First-principles data

At the r2SCAN level, Fe₃GeTe₂ (FGT) (P6₃/mmc, #194) shows a unit cell volume of 243.2 Å³, a number of atoms in the cell of 12 and a volume per atom of 20.27 Å³. At the r2SCAN level, PdRuMoO₆ (P1̄, #2) shows a volume of the unit cell of 203.9 Å³, a number of atoms in the cell of 18 and a volume per atom of 11.33 Å³. According to rVV10, C₇H₇ClN₂O (P1̄, #2) has a volume of the unit cell of 355.9 Å³, a number of atoms in the cell of 36 and a volume per atom of 9.887 Å³. At the rVV10 level, Bi3SbS2Se4 (Pm) shows a unit cell volume (Z = 1) of 284.6 Å³. At the LDA level, TiAl (titanium aluminide) (Pnma, #62) shows a volume of the unit cell (8 atoms) of 122.8 Å³. At the r2SCAN+D3(BJ) level, CuNCO (P2₁/m, #11) shows a unit cell volume of 102.3 Å³ and a number of formula units Z of 2. According to r2SCAN+rVV10, Sr3Ag2Au3 (Cmcm) has a unit-cell volume of 823.4 Å³, a number of formula units Z of 4 and a volume per atom of 25.73 Å³. At the revTPSS level, Li2MgSi (F-43m) shows a conventional cell volume of 257.6 Å³, a number of formula units Z of 4 and a volume per atom of 16.10 Å³. At the r2SCAN level, YAl₄ (Cmmm, #65) shows a volume of the unit cell (20 atoms) of 385.2 Å³. According to PBEsol, KLaTi2O6 (P4/mmm) has a conventional cell volume of 117.7 Å³, a number of formula units Z of 1 and a volume per atom of 11.77 Å³. At the PBEsol level, Mn₄AuC₂As (P6̄m2, #187) shows a unit-cell volume of 89.47 Å³, a number of atoms in the cell of 8 and a volume per atom of 11.18 Å³. At the PBEsol level, NiGaGe (R3̄m, #166) shows a volume of the conventional unit cell (hexagonal axes) of 266.4 Å³, a number of formula units Z of 6 and a volume per atom of 14.80 Å³. According to rVV10, ZnSnSeTe (P3m1, #156) has a unit-cell volume of 245.4 Å³ and a number of atoms in the cell of 8. At the r2SCAN level, KCrO₃F (potassium fluorochromate) (P1, #1) shows a conventional cell volume of 192.5 Å³, a number of formula units Z of 2 and a volume per atom of 16.04 Å³. At the PET-OMAD-S (machine-learned potential) level, GaAl₂As₃ (Imm2, #44) shows a unit cell volume (Z = 2) of 274.3 Å³. At the PBE0 level, Ca₂₄CuMg₇O₃₂ (Fmmm, #69) shows a volume of the conventional unit cell (256 atoms) of 3254 Å³. At the r2SCAN level, TaVCSi (P3̄m1, #164) shows a unit-cell volume of 99.88 Å³ and a number of formula units Z of 2. According to LDA, Ba₂SrHg₃ (P3̄m1, #164) has a unit cell volume of 188.2 Å³ and a number of formula units Z of 1. At the PBEsol level, ScPdAu₄ (C2/m, #12) shows a volume of the conventional unit cell of 201.3 Å³, a number of formula units Z of 2 and a volume per atom of 16.78 Å³. According to r2SCAN+rVV10, NaNiP (P4/nmm) has a unit cell volume (Z = 2) of 95.88 Å³ and a volume per atom of 15.98 Å³. At the r2SCAN level, Mg5Ta4O15 (P1) shows a volume of the unit cell (24 atoms) of 263.8 Å³ and a volume per atom of 10.99 Å³. At the MACE-MPA-0 (machine-learned potential) level, AuCuSn₈ (C222, #21) shows a unit-cell volume of 508.5 Å³ and a number of atoms in the cell of 20. At the GFN1-xTB (tight binding) level, Ga₄BAs₅ (R3m, #160) shows a unit cell volume (hexagonal axes, 30 atoms) of 663.9 Å³. At the SOGGA11 level, Fe2Pt3Ni (C2/m) shows a unit cell volume (12 atoms) of 167.4 Å³.